InRu in Pm-3m | PBE | cell volume: 34.23 Å³ | number of atoms in the cell: 2
triclinic Tl$_4$Si$_2$Te$_5$Se in P$\bar{1}$ | r2SCAN+rVV10 | cell volume: 754.3 Å³ | number of formula units Z: 2 | volume per atom: 31.43 Å³
tetragonal Na$_2$SiMoN$_4$ in I$\bar{4}$ | r2SCAN | cell volume: 215.7 Å³ | number of formula units Z: 2
RbCsK3F5 in Cm | HSE06 | cell volume: 435.8 Å³ | number of formula units Z: 2